Calculations on Li4RhOsO6 (space group C2) with DFT (r2SCAN) yield an E_coh (SOC) of 4.72 eV per atom. Calculations on iridium pentafluoride (space group C2/c) with r2SCAN+rVV10 yield an E_coh (SOC) of 3.51 eV per atom. Calculations on magnesium iridium oxide (MgIrO4) (space group Pnc2) with DFT (r2SCAN) yield an E_coh (SOC) of 4.72 eV per atom. Calculations on yttrium tungsten oxide (Y2W2O9) (space group P-1) with DFT (r2SCAN) yield an E_coh (SOC) of 6.74 eV per atom.